Computed values

- ordered VTe₁.₅Se₀.₅ (#12): r2SCAN+rVV10 mean Bader charge (V) 1.19 e, mean Bader charge (Te) -0.52 e, mean Bader charge (Se) -0.83 e
- ordered Ba₀.₅Ca₀.₅AgP (#164): r²SCAN mean Bader charge (Ba) 1.34 e, mean Bader charge (Ca) 1.46 e, mean Bader charge (Ag) -0.18 e, mean Bader charge (P) -1.22 e
- Ti-Pd-Cu compound TiPdCu (#62): r²SCAN mean Bader charge (Ti) 1.50 e, mean Bader charge (Pd) -1.03 e, mean Bader charge (Cu) -0.47 e
- Ti3Pd12Al (P4/mmm): r²SCAN mean Bader charge (Ti) 1.59 e, mean Bader charge (Pd) -0.53 e, mean Bader charge (Al) 1.64 e
- BaPd2Sb (Pmmn): r2SCAN+rVV10 mean Bader charge (Ba) 1.30 e, mean Bader charge (Pd) -0.55 e, mean Bader charge (Sb) -0.20 e
- potassium nickel palladium fluoride K₂NiPd₃F₁₂ (#1): r2SCAN+U mean Bader charge (K) 0.93 e, mean Bader charge (Ni) 1.53 e, mean Bader charge (Pd) 1.52 e, mean Bader charge (F) -0.66 e
- Ti-Ni-In compound Ti₂Ni₉In (#123): r²SCAN mean Bader charge (Ti) 1.45 e, mean Bader charge (Ni) -0.38 e, mean Bader charge (In) 0.54 e
- K7Fe4Te8 (Cc): r2SCAN+rVV10 mean Bader charge (K) 0.80 e, mean Bader charge (Fe) 0.58 e, mean Bader charge (Te) -0.99 e
- bismuth magnesium fluoride Bi₂MgF₁₂ (#2): r2SCAN+rVV10 mean Bader charge (Bi) 3.03 e, mean Bader charge (Mg) 1.81 e, mean Bader charge (F) -0.65 e
- C₁₂H₆Cl₄ (#15): r2SCAN+rVV10 mean Bader charge (C) 0.04 e, mean Bader charge (H) 0.09 e, mean Bader charge (Cl) -0.25 e
- lanthanum copper rhodium oxide LaCu₃Rh₄O₁₂ (#204): r2SCAN+U mean Bader charge (La) 2.15 e, mean Bader charge (Cu) 1.21 e, mean Bader charge (Rh) 1.58 e, mean Bader charge (O) -1.01 e
- NiRh4Ga5 (P4/mmm): r²SCAN mean Bader charge (Ni) -0.31 e, mean Bader charge (Rh) -0.67 e, mean Bader charge (Ga) 0.60 e
- barium terbium zinc oxide BaTb₂ZnO₅ (#62): r²SCAN mean Bader charge (Ba) 1.55 e, mean Bader charge (Tb) 2.14 e, mean Bader charge (Zn) 1.23 e, mean Bader charge (O) -1.41 e
- CaLaBiO (P4/nmm): r2SCAN+rVV10 mean Bader charge (Ca) 1.45 e, mean Bader charge (La) 1.74 e, mean Bader charge (Bi) -1.76 e, mean Bader charge (O) -1.43 e
- C₅H₉N₉ (#11): r2SCAN+rVV10 mean Bader charge (C) 0.79 e, mean Bader charge (H) 0.09 e, mean Bader charge (N) -0.53 e
- ScRu2RhGa4 (R-3m): r²SCAN mean Bader charge (Sc) 1.47 e, mean Bader charge (Ru) -0.93 e, mean Bader charge (Rh) -0.66 e, mean Bader charge (Ga) 0.26 e
- La4NiSn2 (P21/m): r²SCAN mean Bader charge (La) 1.17 e, mean Bader charge (Ni) -1.22 e, mean Bader charge (Sn) -1.72 e
- C₁₁H₉ClCuN₉ (#11): r2SCAN+rVV10 mean Bader charge (Cu) 0.99 e, mean Bader charge (C) 0.49 e, mean Bader charge (N) -0.73 e, mean Bader charge (H) 0.09 e, mean Bader charge (Cl) -0.64 e
- Ba-In-Bi compound Ba₂InBi₂ (#127): r2SCAN+rVV10 mean Bader charge (Ba) 1.23 e, mean Bader charge (In) -0.41 e, mean Bader charge (Bi) -1.02 e
- KBi₃O₄Cl₂ (#38): r²SCAN mean Bader charge (K) 0.84 e, mean Bader charge (Bi) 1.89 e, mean Bader charge (O) -1.23 e, mean Bader charge (Cl) -0.79 e
- C₂H₇CoO₈P (#14): r2SCAN+U+rVV10 mean Bader charge (Co) 1.49 e, mean Bader charge (H) 0.57 e, mean Bader charge (C) 0.82 e, mean Bader charge (P) 3.64 e, mean Bader charge (O) -1.35 e
- Na₄V₂(PO₄)₃ (#9): r2SCAN+U mean Bader charge (Na) 0.90 e, mean Bader charge (V) 1.85 e, mean Bader charge (P) 3.88 e, mean Bader charge (O) -1.58 e
- La-Pd-Ag compound La₃Pd₃Ag (#12): r²SCAN mean Bader charge (La) 1.41 e, mean Bader charge (Pd) -1.24 e, mean Bader charge (Ag) -0.51 e
- Cs3ThI7 (Cm): r2SCAN+rVV10 mean Bader charge (Cs) 0.83 e, mean Bader charge (Th) 2.27 e, mean Bader charge (I) -0.68 e
- lanthanum ruthenium germanide La₈RuGe₂ (#12): r²SCAN mean Bader charge (La) 0.71 e, mean Bader charge (Ru) -1.96 e, mean Bader charge (Ge) -1.86 e
- barium copper neptunium sulfide Ba₂Cu₂NpS₅ (#12): r²SCAN mean Bader charge (Ba) 1.48 e, mean Bader charge (Cu) 0.47 e, mean Bader charge (Np) 1.96 e, mean Bader charge (S) -1.17 e
- barium platinum phosphide BaPtP₂ (#10): r²SCAN mean Bader charge (Ba) 1.36 e, mean Bader charge (Pt) -0.52 e, mean Bader charge (P) -0.42 e
- LaFeCoGe2 (I-4m2): r²SCAN mean Bader charge (La) 1.52 e, mean Bader charge (Fe) 0.15 e, mean Bader charge (Co) -0.15 e, mean Bader charge (Ge) -0.76 e
- Ti(SO₄)₂ (#146): r²SCAN mean Bader charge (Ti) 2.45 e, mean Bader charge (S) 4.10 e, mean Bader charge (O) -1.33 e
- thallium manganese protactinium selenide TlMnPaSe₄ (#11): r2SCAN+rVV10 mean Bader charge (Tl) 0.63 e, mean Bader charge (Mn) 1.04 e, mean Bader charge (Pa) 2.14 e, mean Bader charge (Se) -0.95 e
- Dy5Ir4Si10 (P4/mbm): r²SCAN mean Bader charge (Dy) 1.60 e, mean Bader charge (Ir) -2.04 e, mean Bader charge (Si) 0.02 e
- AuAsAt (P-1): r2SCAN+rVV10 mean Bader charge (Au) -0.17 e, mean Bader charge (As) 0.24 e, mean Bader charge (At) -0.08 e